DFT results

formula  space group  functional  result
HfC₂  P6/mmm  DFT (LDA)  cell volume 27.12 Å³; number of formula units Z 1
Zr₄N₃  Cmmm  DFT (r2SCAN)  conventional cell volume (Z = 2) 193.9 Å³
Bi2Te3  C2/m  PET-OMat-S+D3(BJ) (machine-learned potential)  volume of the unit cell (10 atoms) 338.5 Å³; volume per atom 33.85 Å³
Na4BaP2  R-3m  r2SCAN+rVV10  volume of the unit cell (hexagonal axes, 21 atoms) 524.6 Å³
LaIr2AsSi  I4mm  PET-OMat-S (machine-learned potential)  unit cell volume 182.8 Å³; number of atoms in the cell 10; volume per atom 18.28 Å³
Ra(N₃)₂  C2/m  DFT (r2SCAN)  cell volume (Z = 4) 509.9 Å³
wurtzite InAs  P63mc  LAK  unit cell volume 120.0 Å³; number of atoms in the cell 4; volume per atom 30.01 Å³
Ca₃Sn₂O₇  Cmmm  DFT (r2SCAN)  volume of the conventional unit cell 325.2 Å³; number of atoms in the cell 24
KYHf₂S₆  Amm2  DFT (PBEsol)  cell volume V (Z = 2) 481.0 Å³; volume per atom 24.05 Å³
chalcopyrite CuGaSe2  I-42d  DFT (PBEsol)  unit-cell volume 344.5 Å³; number of formula units Z 4
Au₄NBr  P4̄3m  DFT (LDA)  unit cell volume (Z = 1) 131.3 Å³; volume per atom 21.88 Å³
ScZr2In  P4/mmm  DFT (PBEsol)  unit cell volume 86.00 Å³; number of formula units Z 1
ZrTi₃Sb₄  P3̄m1  DFT (r2SCAN)  conventional cell volume 183.0 Å³; number of formula units Z 1; volume per atom 22.87 Å³
Fe₄Ni  R3̄m  EAM (force field)  cell volume V (hexagonal axes, 15 atoms) 175.3 Å³
TlCrSn₂S₆  P3̄1m  r2SCAN+rVV10  unit-cell volume (10 atoms) 265.9 Å³; volume per atom 26.59 Å³
AlB₂N₃  R32  DFT (LDA)  volume of the conventional unit cell (hexagonal axes, 36 atoms) 349.8 Å³
Zr2CuB2  Cmmm  PET-OMAD-S (machine-learned potential)  cell volume 128.9 Å³; number of atoms in the cell 10
NbCo2B4  Immm  DFT (r2SCAN)  unit-cell volume (14 atoms) 117.3 Å³
SrSnS₂  P2₁/m  SevenNet-l3i5 (machine-learned potential)  unit cell volume 217.6 Å³; number of formula units Z 2
Ca₃SnTe₂Br₄  R3m  HSE06+D3  volume of the conventional unit cell (hexagonal axes) 933.9 Å³; number of atoms in the cell 30
half-Heusler ZrCoSb  F4̄3m  DFT (r2SCAN)  unit cell volume (Z = 4) 223.2 Å³; volume per atom 18.60 Å³
SrRuO3  I4/mcm  DFT (PBEsol)  cell volume V 237.5 Å³; number of atoms in the cell 20
CdZn₂STe₂  C222  hybrid DFT (HSE06)  conventional cell volume 298.4 Å³; number of formula units Z 2
Ga₂TiS₅  C2/m  r2SCAN+rVV10  unit cell volume (Z = 12) 1950 Å³